Computed values

| formula | symmetry | theory | remark | result |
|---|---|---|---|---|
| orthorhombic hafnium nickel silicide HfNiSi2 | Pmn2_1, no. 31 | DFT-PBE | - | cell volume 114.4 Å³; number of formula units Z 2; volume per atom 14.29 Å³ |
| Mn7Pd9 | I4/mmm | DFT-r2SCAN | not the ground state | cell volume (32 atoms) 481.4 Å³ |
| orthorhombic cerium nickel germanide CeNiGe3 | Cmmm, no. 65 | DFT-r2SCAN | - | cell volume (20 atoms) 376.0 Å³; volume per atom 18.80 Å³ |
| orthorhombic Sr-Ni-Cu compound Sr2Ni2Cu | Immm, no. 71 | DFT-r2SCAN | - | cell volume 210.0 Å³; number of formula units Z 2; volume per atom 21.00 Å³ |
| hexagonal Ru-Pt compound RuPt | P-6m2, no. 187 | PET-OMat-S (machine-learned potential) | - | cell volume 29.40 Å³; number of atoms in the cell 2 |
| rhombohedral GeSnN2 | R-3m, no. 166 | DFT-PBE | - | cell volume (hexagonal axes) 158.0 Å³; number of formula units Z 3 |
| IrCo2NiPt4 | P4/mmm | DFT-PBEsol | - | cell volume 108.0 Å³; number of atoms in the cell 8 |
| In2TeS | P21/m | PET-OMat-S (machine-learned potential) | doubtful | cell volume (16 atoms) 488.7 Å³ |
| orthorhombic Rh-Zn-Pd-Bi compound Rh2ZnPdBi8 | Fmmm, no. 69 | r2SCAN+D3(BJ)-ATM | - | cell volume 1233 Å³; number of atoms in the cell 48 |
| hexagonal magnesium tantalum aluminum boride Mg2TaAlB8 | P6/mmm, no. 191 | DFT-r2SCAN | - | cell volume 109.6 Å³; number of formula units Z 1 |
| vaterite LuBO3 | C2/c, no. 15 | DFT-r2SCAN | - | cell volume 630.6 Å³; number of formula units Z 12 |
| orthorhombic ordered Mo0.5W0.5Ge2 | Cmmm, no. 65 | DFT-r2SCAN | - | cell volume (12 atoms) 180.6 Å³ |